Simulation summary

crystal, space group, functional, remark, net magnetic moment [μB per formula unit]
MgCsH₃, R3̄m, DFT (r2SCAN), -, 0.00
Ta₃SiBi₂, P1̄, r2SCAN+rVV10, -, 0.00
beta-Co2As2O7, C2/m, HISS, other calculations of this phase find no net moment, 6.00
TiZr₃SbTe₃, P6̄m2, DFT (r2SCAN), -, 0.00
Na3Al3Sb4, I-43d, r2SCAN+rVV10, -, 0.00
CuCa₂NaS₃, R3m, DFT (r2SCAN), -, 0.00
InRhK₂H₆, Fm3̄m, DFT (r2SCAN), -, 0.00
NiBaGe, Pnma, DFT (r2SCAN), -, 0.00
W2RuC, P-6m2, DFT (r2SCAN), -, 0.00
CeFe3B2, P6/mmm, WC, -, 0.00
CdCl2-type cobaltous chloride, -, vdW-DF-C09, other calculations of this phase find no net moment, 3.0
Ni₉PdFeMn, Amm2, DFT (r2SCAN), another spin order may be lower, 13.08
CrSrKCl₆, P3̄1c, r2SCAN+U+rVV10, -, 3.00
CsAsSe₃, P2₁/c, r2SCAN+rVV10, -, 0.00
ZnCuNaSiS₄, I4̄, DFT (r2SCAN), -, 0.00
USrBa₂O₆, R3̄, DFT (r2SCAN), -, 0.00
Co₂Y, P6₃/mmc, DFT (PBE), -, 2.00
lutetium stannate (Lu₂Sn₂O₇), Fd3̄m, DFT (r2SCAN), -, 0.00
CdNaAs, Pnma, r2SCAN+rVV10, -, 0.00
Sc₄P₃, I4/mmm, DFT (r2SCAN), -, 0.00
ScFe6Ga6, P6/mmm, DFT (r2SCAN), the magnetic order is undecided, 0.00
PbMn₃, P6₃/mmc, HISS, another spin order may be lower, 13.81
Cu₂ThGe₂, I4/mmm, DFT (PBEsol), -, 0.00
cubic perovskite SrLiF₃, -, r2SCAN0, -, 0.00
Sc₄AsS₂, Cmcm, DFT (r2SCAN), -, 0.00
magnesium dioxide (MgO₂), Pa3̄, r2SCAN+rVV10, -, 0.00
AlRaSiH, P3m1, r2SCANh, -, 0.00
WTa₂H₂, I4/mmm, DFT (r2SCAN), -, 0.00
BiScB₂O₆, R3̄, r2SCANh, -, 0.00
calcium titanium trioxide (CaTiO₃), R3̄, DFT (r2SCAN), -, 0.00
cubic nickelous oxide, -, r2SCAN+U, -, 0.00
antimonic oxide (Sb₂O₅), Pnma, DFT (r2SCAN), -, 0.00